Simulation summary

orthorhombic LaPd$_2$Al [Pnma] was studied in DFT (r2SCAN), where its unit-cell volume (16 atoms) equals 321.0 Å³ and its volume per atom equals 20.06 Å³. orthorhombic ordered Sn$_{0.25}$Si$_{0.75}$ [Fmm2] was studied in GFN1-xTB (tight binding), where its cell volume equals 407.1 Å³ and its number of atoms in the cell equals 16. HfSiTe [P4/nmm] was studied in PBE+D3(BJ), where its conventional cell volume (6 atoms) equals 124.3 Å³. cubic Cs2LiSbI6 [No. 225] was studied in WC, where its unit cell volume equals 1602 Å³, its number of formula units Z equals 4 and its volume per atom equals 40.04 Å³. Rb2NaInCl6 [Fm-3m] was studied in hybrid DFT (HSE06), where its unit cell volume equals 1164 Å³ and its number of formula units Z equals 4. Within DFT-PBEsol, tetragonal WMo$_4$Al$_3$ [I4/mcm] is found to have a unit-cell volume of 484.2 Å³, a number of formula units Z of 4 and a volume per atom of 15.13 Å³. Within DFT (r2SCAN), tetragonal Zr$_6$CoPd$_2$ [I4/mcm] is found to have a conventional cell volume (Z = 4) of 703.8 Å³. Within DFT (r2SCAN), ZnS [Imm2] is found to have a volume of the conventional unit cell (Z = 2) of 78.15 Å³. Within DFT (r2SCAN), rhombohedral Ce$_6$VO$_{12}$ [R$\bar{3}$] is found to have a unit-cell volume (hexagonal axes, 57 atoms) of 829.4 Å³ and a volume per atom of 14.55 Å³. Rb2HfF6 [P-3m1] was studied in r2SCAN+rVV10, where its volume of the conventional unit cell (9 atoms) equals 148.7 Å³. FeNiPd4 [C2/m] was studied in DFT (r2SCAN), where its unit cell volume (12 atoms) equals 167.6 Å³. SnSiO4 [P2] was studied in rigid-ion Morse (force field), where its unit cell volume equals 288.8 Å³ and its number of atoms in the cell equals 18. Within PBEsol+D3(BJ), CsRbK2Au2P2 [Pm] is found to have a cell volume (8 atoms) of 219.1 Å³. chalcopyrite AgInSe2 [I-42d] was studied in DFT (LDA), where its cell volume V (16 atoms) equals 423.3 Å³. Within MACE-MPA-0 (machine-learned potential), monoclinic GeSiN$_2$O [Cm] is found to have a cell volume V (Z = 4) of 262.6 Å³ and a volume per atom of 13.13 Å³. Cu4In3GaO8 [P2/m] was studied in MACE-MPA-0 (machine-learned potential), where its volume of the unit cell (16 atoms) equals 217.9 Å³.